Simulation summary

| Compound | Space group | System | Functional | Remark | Result |
|---|---|---|---|---|---|
| RuAsTe | #14 | - | r²SCAN+SOC | The undoped crystal's own electrons and holes change the coefficient by 10 μV/K or more up to 10¹⁹ per cm³ at 900 K, and the second set's often at heavier doping and lower temperature too. Those values hang on the gap, and on giving electrons and holes the same relaxation time. r2SCAN usually makes a gap too narrow. HSE06 gives these bands a gap of 1.60 eV | intrinsic S at T = 600 K (DOS scattering model) -357 μV/K; intrinsic S at T = 900 K (DOS scattering model) -351 μV/K |
| SnNiTe | #29 | - | r2SCAN | - | electronic DOS at the Fermi energy 0.21 per eV per atom |
| NiCo3 | #194 | double counting: fixed, kelvin: 600 | r²SCAN+DMFT at 600 K with a fixed double counting, paramagnetic | - | DMFT-calculated electronic gap of the paramagnet 0.0 eV |
| CoCd2AgF8 | #65 | - | HSE06 | - | largest magnitude of the magnetisation integrated over one Co-centred atomic sphere 2.88 μ_B; largest magnitude of the magnetisation integrated over one Ag-centred atomic sphere 0.44 μ_B |
| interface between MnV and a-HfO2 | - | - | r2SCAN | a learned potential made the glass | work function of the separated electrode 3.886 eV; work of separation W_sep without relaxation 3.399 J m⁻² |
| NbTi3C | #12 | - | r2SCAN | - | elastic constant C44 54.6 GPa; elastic constant C55 68.7 GPa; elastic constant C66 60.2 GPa; elastic constant C15 -18.4 GPa; elastic constant C25 -4.8 GPa; elastic constant C35 16.5 GPa |
| Ti2PSn | #194 | - | LDA | - | density of states within about 0.2 eV of the Fermi energy 0.777 states/eV per atom; Hill shear modulus 56.39 GPa; polycrystalline Young's modulus (Hill) 146.9 GPa; elastic stiffness constant C11 164.5 GPa; elastic stiffness constant C12 98.95 GPa; elastic stiffness constant C13 100.2 GPa |
| Ni5U | #216 | +3% biaxial strain in the (001) plane | PBEsol | without LO-TO splitting | highest optical phonon frequency at Γ 395 cm⁻¹ |
| Ni5Al | Cmmm | - | r2SCAN | - | normalized volume derivative of the magnetic moment, (V/M)(dM/dV) 1.38; bulk modulus −V(∂P/∂V) 205 GPa |
| Mg2SrF6 | #162 | Cu at the Mg position, 1 in 6 | DD-r²SCANH | - | theoretical widest gap in the density of states around EF 11.36 eV; theoretical highest occupied to lowest unoccupied eigenvalue gap 11.36 eV; total magnetization of the cell 1 μ_B; highest spin moment of any atom 0.907 μ_B |
| C11H9Br3Cu2N2O2 | P-1 | - | HSE06 | - | theoretical lowest direct bandgap 2.99 eV |
| Pt3Ru3Nb2 | #47 | - | r2SCAN | - | reflectance at 450 nm 65 %; reflectance at 550 nm 64 %; reflectance at 633 nm 65 %; reflectance at 650 nm 65 % |